DFT results

Q: What does GGA-PBE give for a neutral I-site vacancy (VI) (4-fold site) in BaI2 (space group No. 157) (simulation box of 27 atoms)?
A: The theoretical largest E_g near the Fermi energy is 2.669 eV and the theoretical energy separation between the highest filled and lowest empty states is 0.159 eV.

Q: What does HSE give for Li6Zr2O7 (space group No. 15)?
A: The theoretical smallest direct band-gap energy E_g,dir is 5.74 eV.

Task: estimate the r²SCAN with the coupling to phonons result for NaSrRh4B4 (space group No. 22).
Answer: electronic heat capacity coefficient γ_el (r2SCAN functional) 5.87 mJ/(mol K²)

Task: estimate the r²SCAN+rVV10 result for Cs3HgH4Cl (space group I4/mcm).
Answer: net spin moment 0.00 μB per atom

Task: estimate the PET-MAD, harmonic, on a structure that the potential relaxed and DFT didn't result for RbK4Cl5 (space group Cmmm).
Answer: lowest Γ-point optical phonon frequency from a machine-learned potential (negative if imaginary) -24 cm-1, highest Γ-point phonon frequency without LO-TO splitting (machine-learning potential) 201 cm-1, lowest cell-doubling zone-boundary phonon frequency (MLIP, imaginary modes shown as negative) -24 cm-1, largest imaginary phonon frequency from a machine-learning potential (given as negative, 0 if none) -24 cm-1 and highest phonon frequency from a machine-learned interatomic potential 201 cm-1

Q: What does r²SCAN give for HfHg (space group Pm-3m)?
A: The net spin moment is 0.00 μB per atom.

Task: estimate the r²SCAN+rVV10 result for RbFe2Se3 (space group No. 63).
Answer: crystal density 4.64 g/cm³, E_compound − E_competing phases -37 meV/atom and cohesive energy of the solid 3.92 eV/atom

Q: What does r²SCAN give for PaUCo2 (space group No. 51)?
A: The spin polarization of the current (negative for minority spin) is -39 %, the lowest Drude plasma frequency in any crystal direction is 2.96 eV, the ω_p (maximum over directions) is 5.20 eV, the ρ_0λ is 10.4 10⁻¹⁶ Ω m², the minimum ρλ over the transport axes is 7.2 10⁻¹⁶ Ω m² and the ρλ along the worst axis is 20.9 10⁻¹⁶ Ω m².